Computed values

Q: What does Boltzmann equation in the hybrid HSE06 give for AgAlSiTe4 (I-4)?
A: The share of the lattice thermal conductivity that is tunnelling between modes at 300 K by the Boltzmann equation in HSE06 is 2.19 %, the ratio of the best direction's lattice thermal conductivity to the worst's at 300 K by the Boltzmann equation in HSE06 is 1.08, the lattice thermal conductivity in its worst direction at 300 K by the Boltzmann equation in HSE06 is 2.24 W/(m K), the mean width of the phonons, as a share of their frequency, in HSE06 at 300 K is 1.6 % and the mean lattice thermal conductivity at 300 K by the Boltzmann equation in HSE06 is 2.30 W/(m K).

Task: estimate the Boltzmann equation in the hybrid HSE06 result for Ba3Ca2Si2N6 (C2/c).
Answer: share of the lattice thermal conductivity that is tunnelling between modes at 300 K by the Boltzmann equation in HSE06 11.90 %, ratio of the best direction's lattice thermal conductivity to the worst's at 300 K by the Boltzmann equation in HSE06 1.20, lattice thermal conductivity in its worst direction at 300 K by the Boltzmann equation in HSE06 2.30 W/(m K), mean width of the phonons, as a share of their frequency, at 300 K by the Boltzmann equation in HSE06 1.76 % and mean lattice thermal conductivity in HSE06 at 300 K 2.51 W/(m K)

Q: What does Boltzmann equation in the hybrid HSE06 give for LiSbSr (Pnma)?
A: The share of the lattice thermal conductivity that is tunnelling between modes at 300 K by the Boltzmann equation in HSE06 is 4.00 %, the ratio of the best direction's lattice thermal conductivity to the worst's at 300 K by the Boltzmann equation in HSE06 is 1.66, the lattice thermal conductivity in its worst direction at 300 K by the Boltzmann equation in HSE06 is 2.38 W/(m K), the mean width of the phonons, as a share of their frequency, at 300 K by the Boltzmann equation in HSE06 is 2.00 % and the mean lattice thermal conductivity in HSE06 at 300 K is 3.13 W/(m K).